{"formula": "tetragonal Pd5MnSi", "sg": "P4/mmm", "xc": "r2SCAN", "theoretical VBM–CBM gap [eV]": 0.00}
{"formula": "orthorhombic CrZnN2", "sg": "Pna21", "xc": "r2SCAN", "theoretical VBM–CBM gap [eV]": 0.00}
{"formula": "rhombohedral AlIn3Cu2", "sg": "R3m", "xc": "r2SCAN", "theoretical VBM–CBM gap [eV]": 0.00}
{"formula": "tetragonal zirconium oxide sulfide", "xc": "HSE06", "theoretical VBM–CBM gap [eV]": 1.66}